{"compound": "Au2Ag3", "space_group": "#166", "method": "SevenNet-l3i5 (machine-learned potential)", "volume of the conventional unit cell (hexagonal axes) [Å³]": 270.4, "number of atoms in the cell": 15}
{"compound": "Ba3CaTe2Se2", "space_group": "Pm", "method": "DFT-HSE06", "volume of the conventional unit cell [Å³]": 297.9, "number of atoms in the cell": 8}
{"compound": "1T-tantalum disulfide", "space_group": "#164", "method": "BEEF-vdW", "volume of the conventional unit cell (Z = 1) [Å³]": 63.17, "volume per atom [Å³]": 21.06}
{"compound": "CdZnSn2Sb4", "space_group": "#40", "method": "DFT-PBE", "volume of the conventional unit cell [Å³]": 1105, "number of atoms in the cell": 32}